Formula	Symmetry	Method	RPA formation energy per O atom [eV]
HfGeO4	I41/a	derived from the RPA on formation and cohesion (on r2SCAN's orbitals)	-4.29